When C14H10N4O4 [No. 2] is calculated with r2SCAN+D3(BJ), the maximum first-shell C–neighbour separation r_max is 1.425 Å.

When C6H2F4O2 [No. 14] (at 1 GPa) is calculated with HSE06+D3, the maximum first-shell C–neighbour separation r_max is 1.385 Å and the volume change is -5.902 %.

When C20H14N4 [P-1] is calculated with HSE06+D3, the maximum first-shell C–neighbour separation r_max is 1.435 Å.